{"formula": "Ga2GeS5", "sg": "Imm2", "case": "element: Ga", "xc": "r2SCAN", "Ga EFG V_zz [10²¹ V/m²]": -5.81, "Ga quadrupolar asymmetry parameter η_Q": 0.15, "⁶⁹Ga quadrupolar coupling constant C_Q [MHz]": 24.01, "ν_NQR(⁶⁹Ga) [MHz]": 12.05}